| formula | space group | theory | remark | result |
|---|---|---|---|---|
| LiTbO2 | Pnma | hybrid DFT (HSE06) | - | unit cell volume 200.8 Å³; number of atoms in the cell 16 |
| Cs2SbO3F | I4mm, no. 107 | AM05 | - | unit cell volume (Z = 2) 270.7 Å³ |
| K3AgH4 | Imm2, no. 44 | hybrid DFT (HSE06) | - | unit cell volume (16 atoms) 323.0 Å³ |
| Si4SOSe6 | Cm, no. 8 | HSE06+D3 | - | unit cell volume 676.3 Å³; number of formula units Z 2 |
| Ge11Si | Cm, no. 8 | DFT (r2SCAN) | - | unit cell volume (Z = 2) 541.5 Å³; volume per atom 22.56 Å³ |
| Co4Cu | Immm, no. 71 | DFT (LDA) | - | unit cell volume (10 atoms) 101.8 Å³ |
| MgTaIr2 | P4/mmm, no. 123 | DFT (PBEsol) | - | unit cell volume 61.97 Å³; number of atoms in the cell 4 |
| TiTa4Ru5 | P4/mmm | PET-OMAD-S (machine-learned potential) | - | unit cell volume 151.9 Å³; number of formula units Z 1 |
| ordered CaHg3S2.5Se1.5 | P3m1, no. 156 | vdW-DF2 | - | unit cell volume 512.9 Å³; number of atoms in the cell 16 |
| MgFe2O4 | Imma, no. 74 | PBE+D3 | D3 may have made this false | unit cell volume (28 atoms) 289.8 Å³; volume per atom 10.35 Å³ |
| Na2SnAs2 | Cmc21, no. 36 | r2SCAN+rVV10 | - | unit cell volume 496.2 Å³; number of formula units Z 4 |
| Ta6Ni7 | R-3m, no. 166 | DFT (PBEsol) | - | unit cell volume (hexagonal axes, 39 atoms) 523.6 Å³ |
| TlAc2I2 | P-3m1, no. 164 | vdW-DF-cx | - | unit cell volume (5 atoms) 208.9 Å³ |
| CrSi2-type NbGe2 | - | DFT (PBEsol) | - | unit cell volume (Z = 3) 142.8 Å³ |
| LiCuS4 | Pna21, no. 33 | DFT (r2SCAN) | - | unit cell volume 407.5 Å³; number of formula units Z 4 |
| CSi2O6 | C2, no. 5 | DFT (PBE) | - | unit cell volume (18 atoms) 192.5 Å³ |